Computed values

DFT-r2SCAN predicts that GaScY (space group P4/nmm, No. 129) has a cell volume V (6 atoms) of 144.4 Å³ and a volume per atom of 24.07 Å³.
PBE+D3(BJ) predicts that Sn2GeSe6 (space group C2/m, No. 12) has a cell volume V of 441.2 Å³, a number of formula units Z of 2 and a volume per atom of 24.51 Å³.
DFT-r2SCAN gives NbV2N3 (space group P-6, No. 174) a cell volume V of 60.52 Å³ and a number of formula units Z of 1.
PBE+U predicts that CrInF5 (space group Cmcm, No. 63) has a cell volume V (28 atoms) of 442.7 Å³.
r2SCAN+rVV10 predicts that TaFe2Te3 (space group P21/m, No. 11) has a cell volume V of 286.3 Å³ and a number of atoms in the cell of 12.
SevenNet-l3i5 (machine-learned potential) gives anatase-type ZrO2 a cell volume V (Z = 4) of 178.4 Å³ and a volume per atom of 14.87 Å³.
PBEsol+D3(BJ) predicts that rock-salt ZnO (space group Fm-3m, No. 225) has a cell volume V (Z = 4) of 76.10 Å³.
r2SCAN+rVV10 predicts that YRb2P2S7 (space group C2, No. 5) has a cell volume V of 1225 Å³ and a number of formula units Z of 4.
PET-OMAD-S (machine-learned potential) predicts that Si6C5Ge (space group Cm, No. 8) has a cell volume V (24 atoms) of 280.8 Å³.
MACE-MPA-0 (machine-learned potential) gives Zn2Cd3SeTe2S2 (space group Pm, No. 6) a cell volume V of 566.5 Å³ and a number of formula units Z of 2.
PET-OMat-S (machine-learned potential) gives Cu2GeTe3 (space group Imm2, No. 44) a cell volume V (Z = 2) of 330.4 Å³.
MACE-MPA-0 (machine-learned potential) predicts that NiIr2W3 (space group Amm2, No. 38) has a cell volume V (Z = 2) of 174.6 Å³ and a volume per atom of 14.55 Å³.
DFT-PBEsol gives GeHfO4 (space group F-43m, No. 216) a cell volume V of 603.3 Å³, a number of atoms in the cell of 24 and a volume per atom of 25.14 Å³.
DFT-r2SCAN predicts that TiGe2O6 (space group P42/mnm) has a cell volume V of 174.4 Å³ and a number of atoms in the cell of 18.
DFT-r2SCAN predicts that PtCoZr2 (space group Pmc21, No. 26) has a cell volume V of 142.6 Å³ and a number of formula units Z of 2.
r2SCAN+rVV10 predicts that Nb3Bi4LiO14 (space group C2/c, No. 15) has a cell volume V of 1185 Å³ and a number of formula units Z of 4.